According to r²SCAN + spin-orbit coupling, ordered Hg0.25Cd0.75S [No. 31] has an undoped Seebeck coefficient at 900 K in the density-of-states scattering model of -631 μV K⁻¹.

According to r2SCAN, kesterite Cu2MgSnSe4 has a cell volume per atom of 24.0 A^3/atom.

According to r²SCAN+rVV10, K3NdAc2Te6 [No. 12] (remark: 4f levels left out) has a hull distance of 5 meV per atom, a mass per unit volume of 5.19 g cm⁻³ and a heat of formation with spin-orbit effects included of -1.706 eV atom⁻¹.

At the r2SCAN level, Sc2ZrZn [No. 123] shows an absorptive part ε2 of the interband dielectric function averaged from 800 to 2500 nm of 40.

According to r2SCAN, NbNiB [No. 63] has a mean force-constant self-term for Nb of 283 N/m, a mean force-constant self-term for Ni of 117 N/m and a mean force-constant self-term for B of 242 N/m.

According to r2SCAN, Ag2BeGeS4 [No. 82] has a high-frequency relative permittivity of 6.46, an ionic dielectric constant of 2.62, an index of refraction (n) of 2.54, a n_max − n_min of 0.074, a normal-incidence reflectance below the band gap of 0.189 and an αe of 24.3 Å³ per formula unit.

At the PET-OMat-S (machine-learned potential) level, Rb2K2AgAuP2 [C2] (1 + 1 superlattice) shows an E_form of -0.41 eV atom⁻¹.

At the r2SCAN level, MoRu4Ga3 [No. 139] shows a ρλ product along the least favorable axis of 26.0 ×10⁻¹⁶ Ω m².

At the r2SCAN level, Co7Pt [No. 225] shows an electronic DOS in a window of about ±0.2 eV centered on the Fermi energy of 0.820 states/eV per atom, a spin polarization around the Fermi energy of -66.68 % and a maximum local spin moment of 1.982 μB.

According to PET-OMat-S (machine-learned potential), TaSb4 [C2/c] (on the lattice of VSb4) has a frequency of the lowest Γ-point optical mode (negative values denote imaginary frequencies) of 40.53 cm⁻¹.

According to r2SCAN, La2CuZn5 [No. 63] has an interband contribution to ε2 at 3 eV of 9.4 and an interband contribution to ε2 at 5 eV of 7.8.

At the PET-OMAD-S (machine-learned potential) level, ordered Sn0.5Ge0.5Pb2 [No. 8] shows a frequency of the lowest Γ-point optical mode (negative values denote imaginary frequencies) of 19.58 cm⁻¹.